With r²SCAN, we obtain for the (001) surface of NbP in I41md (ending in Nb over P) an electron work function of 4.09 eV.
With r²SCAN, we obtain for a (001)-oriented surface of Ag2F5 in P-1, triclinic (F-terminated, with F and 2 Ag beneath) an electron work function of 7.70 eV.
With r²SCAN, we obtain for a (021)-oriented surface of Dy3Fe2Si3 in Cmcm, orthorhombic (Si-terminated, with Dy, Fe and Dy beneath) an electron work function of 3.39 eV.
With r²SCAN, we obtain for a (110)-oriented surface of Ta5As4 in I4/m, tetragonal (TaAs-terminated, with As beneath) an electron work function of 4.02 eV.
Calculations on a (001)-oriented surface of IrBiP in P21/c, monoclinic (11.7 Å slab) with mBEEF yield an electron work function of 4.76 eV.
With r²SCAN, we obtain for the (10-1) surface of AgO in P21/c (ending in O over 2 Ag) an electron work function of 5.64 eV.
With r²SCAN, we obtain for a (112)-oriented surface of SrAuZn2Al in Imm2, orthorhombic (Au-terminated, with SrZnAl beneath) an electron work function of 3.48 eV.
Calculations on a (11-20)-oriented surface of Cu4AlSi in P3m1, trigonal with r²SCAN yield an electron work function of 4.75 eV.
Calculations on the (100) surface of Pa in I4/mmm (ending in half a plane of Pa over Pa) with r²SCAN yield an electron work function of 3.34 eV.
Calculations on a (001)-oriented surface of CaLaBi6 in P4/mmm, tetragonal (terminated by 2 Bi, with LaBi beneath) with r2SCAN+rVV10 yield an electron work function of 4.45 eV.
With r²SCAN, we obtain for a (10-11)-oriented surface of ordered Sr0.25Ca0.75Al2 in R3m, rhombohedral (Al-terminated, with Ca, 3 Al, Ca, Al and Ca beneath) an electron work function of 3.55 eV.
Calculations on a (301)-oriented surface of TaNb2B2 in P4/mbm, tetragonal with r²SCAN yield an electron work function of 4.04 eV.